r2SCAN run on Sc2Nb2C3 [C2/m] finished: ε_2 at 0.5 eV excluding the intraband (Drude) term = 42, ε_2 at 0.75 eV excluding the intraband (Drude) term = 29, ε_2 at 1 eV excluding the intraband (Drude) term = 21, ε_2 at 1.25 eV excluding the intraband (Drude) term = 15, ε_2 at 1.5 eV excluding the intraband (Drude) term = 15, ε_2 at 2 eV excluding the intraband (Drude) term = 11
r2SCAN run on Co2ZnAl [P4/mmm] finished: ε_2 at 0.5 eV excluding the intraband (Drude) term = 21, ε_2 at 0.75 eV excluding the intraband (Drude) term = 20, ε_2 at 1 eV excluding the intraband (Drude) term = 19, ε_2 at 1.25 eV excluding the intraband (Drude) term = 21, ε_2 at 1.5 eV excluding the intraband (Drude) term = 24, ε_2 at 2 eV excluding the intraband (Drude) term = 15
r2SCAN run on Ta2IrAu [P4/mmm] finished: ε_2 at 3 eV excluding the intraband (Drude) term = 15, ε_2 at 5 eV excluding the intraband (Drude) term = 12
r2SCAN run on V4CrRu [Cmmm] finished: ε_2 at 3 eV excluding the intraband (Drude) term = 31, ε_2 at 5 eV excluding the intraband (Drude) term = 11
r2SCAN run on La2Au4InGa3 [P-4m2] finished: ε_2 at 0.5 eV excluding the intraband (Drude) term = 59, ε_2 at 0.75 eV excluding the intraband (Drude) term = 33, ε_2 at 1 eV excluding the intraband (Drude) term = 24, ε_2 at 1.25 eV excluding the intraband (Drude) term = 20, ε_2 at 1.5 eV excluding the intraband (Drude) term = 20, ε_2 at 2 eV excluding the intraband (Drude) term = 17
r2SCAN run on Hf3NiBe2Al3 [P-62m] finished: ε_2 at 3 eV excluding the intraband (Drude) term = 13, ε_2 at 5 eV excluding the intraband (Drude) term = 9.1
r2SCAN run on V3Mn4Co [P4/mmm] finished: ε_2 at 0.5 eV excluding the intraband (Drude) term = 70, ε_2 at 0.75 eV excluding the intraband (Drude) term = 49, ε_2 at 1 eV excluding the intraband (Drude) term = 26, ε_2 at 1.25 eV excluding the intraband (Drude) term = 21, ε_2 at 1.5 eV excluding the intraband (Drude) term = 23, ε_2 at 2 eV excluding the intraband (Drude) term = 19
r2SCAN run on PdZnAl [I4mm] finished: ε_2 at 3 eV excluding the intraband (Drude) term = 12, ε_2 at 5 eV excluding the intraband (Drude) term = 7.6
r2SCAN run on Sc3PdO [I4/mcm] finished: ε_2 at 3 eV excluding the intraband (Drude) term = 9.7, ε_2 at 5 eV excluding the intraband (Drude) term = 8.0
r2SCAN run on Sr3Pd2Ga9 [Immm] finished: ε_2 at 3 eV excluding the intraband (Drude) term = 14, ε_2 at 5 eV excluding the intraband (Drude) term = 5.6
r2SCAN run on ScRhGe [P4/nmm] finished: ε_2 at 0.5 eV excluding the intraband (Drude) term = 45, ε_2 at 0.75 eV excluding the intraband (Drude) term = 33, ε_2 at 1 eV excluding the intraband (Drude) term = 25, ε_2 at 1.25 eV excluding the intraband (Drude) term = 25, ε_2 at 1.5 eV excluding the intraband (Drude) term = 17, ε_2 at 2 eV excluding the intraband (Drude) term = 18
r2SCAN run on Sc3Ni4Si4 [Immm] finished: ε_2 at 0.5 eV excluding the intraband (Drude) term = 26, ε_2 at 0.75 eV excluding the intraband (Drude) term = 19, ε_2 at 1 eV excluding the intraband (Drude) term = 20, ε_2 at 1.25 eV excluding the intraband (Drude) term = 26, ε_2 at 1.5 eV excluding the intraband (Drude) term = 24, ε_2 at 2 eV excluding the intraband (Drude) term = 19
r2SCAN run on TbPtGa [Pnma] finished: ε_2 at 3 eV excluding the intraband (Drude) term = 10, ε_2 at 5 eV excluding the intraband (Drude) term = 7.5
r2SCAN run on Mn2FeSi [Pmmm] finished: ε_2 at 0.5 eV excluding the intraband (Drude) term = 34, ε_2 at 0.75 eV excluding the intraband (Drude) term = 50, ε_2 at 1 eV excluding the intraband (Drude) term = 41, ε_2 at 1.25 eV excluding the intraband (Drude) term = 41, ε_2 at 1.5 eV excluding the intraband (Drude) term = 33, ε_2 at 2 eV excluding the intraband (Drude) term = 26
r²SCAN+rVV10 run on Ba2NiIr [R3m] finished: ε_2 at 3 eV excluding the intraband (Drude) term = 11, ε_2 at 5 eV excluding the intraband (Drude) term = 4.4
r2SCAN run on La2Pd5Zn [I4mm] finished: ε_2 at 0.5 eV excluding the intraband (Drude) term = 39, ε_2 at 0.75 eV excluding the intraband (Drude) term = 37, ε_2 at 1 eV excluding the intraband (Drude) term = 34, ε_2 at 1.25 eV excluding the intraband (Drude) term = 33, ε_2 at 1.5 eV excluding the intraband (Drude) term = 24, ε_2 at 2 eV excluding the intraband (Drude) term = 15
r2SCAN run on MgGa12Al6 [R-3] finished: ε_2 at 3 eV excluding the intraband (Drude) term = 4.8, ε_2 at 5 eV excluding the intraband (Drude) term = 0.98
r2SCAN run on Sc6P2TeSe3 [C2/m] finished: ε_2 at 3 eV excluding the intraband (Drude) term = 6.0, ε_2 at 5 eV excluding the intraband (Drude) term = 9.4
r2SCAN run on Ir3Zn7 [C2/m] finished: ε_2 at 3 eV excluding the intraband (Drude) term = 11, ε_2 at 5 eV excluding the intraband (Drude) term = 11
r2SCAN run on YAu2Al2 [P4/nmm] finished: ε_2 at 0.5 eV excluding the intraband (Drude) term = 53, ε_2 at 0.75 eV excluding the intraband (Drude) term = 31, ε_2 at 1 eV excluding the intraband (Drude) term = 26, ε_2 at 1.25 eV excluding the intraband (Drude) term = 23, ε_2 at 1.5 eV excluding the intraband (Drude) term = 19, ε_2 at 2 eV excluding the intraband (Drude) term = 11
r2SCAN run on Yb2AlSi2 [P4/mbm] finished: ε_2 at 0.5 eV excluding the intraband (Drude) term = 47, ε_2 at 0.75 eV excluding the intraband (Drude) term = 48, ε_2 at 1 eV excluding the intraband (Drude) term = 32, ε_2 at 1.25 eV excluding the intraband (Drude) term = 20, ε_2 at 1.5 eV excluding the intraband (Drude) term = 18, ε_2 at 2 eV excluding the intraband (Drude) term = 14
r2SCAN run on Ba2Pd3InSn4 [P-4m2] finished: ε_2 at 3 eV excluding the intraband (Drude) term = 8.3, ε_2 at 5 eV excluding the intraband (Drude) term = 6.5
r2SCAN run on LaSc2Pd3 [P4/mmm] finished: ε_2 at 3 eV excluding the intraband (Drude) term = 7.2, ε_2 at 5 eV excluding the intraband (Drude) term = 11
r2SCAN run on Sr2PdAl7 [P-4m2] finished: ε_2 at 0.5 eV excluding the intraband (Drude) term = 46, ε_2 at 0.75 eV excluding the intraband (Drude) term = 38, ε_2 at 1 eV excluding the intraband (Drude) term = 21, ε_2 at 1.25 eV excluding the intraband (Drude) term = 19, ε_2 at 1.5 eV excluding the intraband (Drude) term = 22, ε_2 at 2 eV excluding the intraband (Drude) term = 26